r2SCAN meta-GGA gives ZrNbSb (space group I4/mmm) a cell volume V of 254.4 Å³, a number of atoms in the cell of 12 and a volume per atom of 21.20 Å³. r2SCAN+rVV10 gives InLiFr2Sb2 (space group Ibam, no. 72) a cell volume V of 894.7 Å³, a number of formula units Z of 4 and a volume per atom of 37.28 Å³. r2SCAN meta-GGA predicts that Ga2SrB2O7 (space group Cmcm, no. 63) has a cell volume V of 559.2 Å³ and a number of formula units Z of 4. r2SCAN meta-GGA gives full-Heusler AlVMn2 a cell volume V (16 atoms) of 222.4 Å³ and a volume per atom of 13.90 Å³. DFT (PBEsol) predicts that HfLiKN2 (space group P-4m2, no. 115) has a cell volume V (Z = 1) of 85.18 Å³. DFT (PBEsol) gives Ti3GeO8 (space group Pmmm) a cell volume V (Z = 1) of 121.5 Å³ and a volume per atom of 10.13 Å³. r2SCAN meta-GGA gives Mn3YO5 (space group P63/mmc, no. 194) a cell volume V of 230.8 Å³, a number of formula units Z of 2 and a volume per atom of 12.82 Å³. r2SCAN+rVV10 predicts that MoV2Se2Te4 (space group P3m1, no. 156) has a cell volume V of 224.0 Å³, a number of formula units Z of 1 and a volume per atom of 24.89 Å³. r2SCAN meta-GGA predicts that Al4Pd2Li (space group R-3m, no. 166) has a cell volume V (hexagonal axes, Z = 3) of 321.1 Å³ and a volume per atom of 15.29 Å³. r2SCAN+rVV10 predicts that RuY3Sb6 (space group P21, no. 4) has a cell volume V of 2168 Å³ and a number of atoms in the cell of 80. r2SCAN meta-GGA predicts that Pd3CaGe (space group Imma, no. 74) has a cell volume V (Z = 4) of 370.1 Å³. r2SCAN meta-GGA gives TiZrN2 (space group P4/mmm, no. 123) a cell volume V of 43.68 Å³ and a number of formula units Z of 1. LAK gives WC-type niobium nitride (space group P-6m2, no. 187) a cell volume V (2 atoms) of 22.82 Å³ and a volume per atom of 11.41 Å³. r2SCAN meta-GGA predicts that SrB2S4 (space group R-3, no. 148) has a cell volume V (hexagonal axes, Z = 9) of 1424 Å³. r2SCAN meta-GGA predicts that In4Pd4Sr3 (space group I-43m, no. 217) has a cell volume V of 560.6 Å³ and a number of atoms in the cell of 22. DFT-LDA gives TeS2 (space group R-3m) a cell volume V (hexagonal axes) of 211.3 Å³ and a number of formula units Z of 3. rVV10 gives ordered Zr0.25Ti0.75Te3 (space group Cm, no. 8) a cell volume V of 928.0 Å³, a number of atoms in the cell of 32 and a volume per atom of 29.00 Å³. r2SCAN meta-GGA gives AlZn3ScO6 (space group R3m, no. 160) a cell volume V (hexagonal axes, 33 atoms) of 368.5 Å³. r2SCAN meta-GGA predicts that ordered In0.5Al0.5Te (space group R3m, no. 160) has a cell volume V (hexagonal axes, 12 atoms) of 344.5 Å³. DFT (PBEsol) predicts that RhGaV6 (space group Pm-3, no. 200) has a cell volume V of 104.9 Å³, a number of formula units Z of 1 and a volume per atom of 13.11 Å³. MACE-MPA-0+D3(BJ) (machine-learned potential) predicts that Cs3ClBr2 (space group P-3m1, no. 164) has a cell volume V (6 atoms) of 271.5 Å³. DFT (PBE) gives Pt2La5As (space group I4/mcm, no. 140) a cell volume V (32 atoms) of 905.0 Å³. r2SCAN meta-GGA gives CuSrBa3O5 (space group Pmmn, no. 59) a cell volume V (Z = 2) of 360.2 Å³ and a volume per atom of 18.01 Å³. DFT (PBEsol) gives CaCuGa (space group Pnma) a cell volume V (Z = 4) of 226.1 Å³. rMS-RPBEl predicts that Ti3Co4Pt (space group R-3m) has a cell volume V (hexagonal axes, Z = 3) of 304.6 Å³. SevenNet-0 (machine-learned potential) predicts that CuAl2-type NiTa2 has a cell volume V (Z = 4) of 189.6 Å³. DFT (PBE) predicts that Ni4Mg13Ca3Ba4 (space group P4/m, no. 83) has a cell volume V (24 atoms) of 681.1 Å³. r2SCAN meta-GGA predicts that Ba2IF3 (space group P4/nmm, no. 129) has a cell volume V of 300.6 Å³ and a number of formula units Z of 2. DFT (PBEsol) gives NiPt2W (space group I4/mmm, no. 139) a cell volume V of 111.1 Å³, a number of formula units Z of 2 and a volume per atom of 13.89 Å³. rev-vdW-DF2 gives ScGe2InTe5 (space group P3m1, no. 156) a cell volume V (Z = 1) of 261.1 Å³. HSE06 hybrid DFT predicts that Sn2Ge9Si (space group P3m1, no. 156) has a cell volume V (Z = 1) of 295.4 Å³ and a volume per atom of 24.61 Å³. r2SCAN+rVV10 predicts that LiCa2ScTe4 (space group P2/m) has a cell volume V of 229.0 Å³ and a number of formula units Z of 1.